Q: What does r²SCAN give for rhombohedral IrNb3(PO4)6 (R3) (remark: signs depend on the cell's orientation)?
A: The purely electronic Pockels coefficient r33 is 6.65 pm/V, the purely electronic Pockels coefficient r22 is -4.85 pm/V, the purely electronic Pockels coefficient r51 is -3.90 pm/V, the purely electronic Pockels coefficient r13 is -3.77 pm/V, the purely electronic Pockels coefficient r11 is 0.59 pm/V and the purely electronic Pockels coefficient r41 is 0.00 pm/V.